| Crystal | Space group | System | Theory | Remark | Result |
|---|---|---|---|---|---|
| Cu2ZnSiSeS3 | Cm | holes | HSE06 + SOC | - | peak thermoelectric power factor per relaxation time at 300 K 19 ×10¹⁰ W/(m K² s); peak thermoelectric power factor per relaxation time at 600 K 50 ×10¹⁰ W/(m K² s); peak thermoelectric power factor per relaxation time at 900 K 75 ×10¹⁰ W/(m K² s) |
| SrNiC2 | Amm2, No. 38 | positive charge carriers (holes) | HSE06 + SOC | - | maximum power factor divided by relaxation time at 300 K with a Seebeck coefficient magnitude of at least 100 μV/K 5.7 ×10¹⁰ W/(m K² s) |
| Sr2Mg(BO3)2 | R-3m, No. 166 | positive charge carriers (holes) | r2SCAN + SOC | - | peak thermoelectric power factor per relaxation time at 300 K 6.5 ×10¹⁰ W/(m K² s); peak thermoelectric power factor per relaxation time at 600 K 17 ×10¹⁰ W/(m K² s); peak thermoelectric power factor per relaxation time at 900 K 29 ×10¹⁰ W/(m K² s) |
| HgZnSe2 | P-4m2 | holes | r2SCAN + SOC | The undoped crystal's own electrons and holes change the coefficient by 10 μV/K or more up to 10¹⁸ per cm³ at 600 K and up to 10¹⁹ at 900 K, and the second set's often at heavier doping and lower temperature too. Those values, of which some even have their sign reversed, hang on the gap, and on giving electrons and holes the same relaxation time. r2SCAN usually makes a gap too narrow. HSE06 gives these bands a gap of 0.79 eV | peak thermoelectric power factor per relaxation time at 300 K 6.5 ×10¹⁰ W/(m K² s); peak thermoelectric power factor per relaxation time at 600 K 23 ×10¹⁰ W/(m K² s); peak thermoelectric power factor per relaxation time at 900 K 48 ×10¹⁰ W/(m K² s) |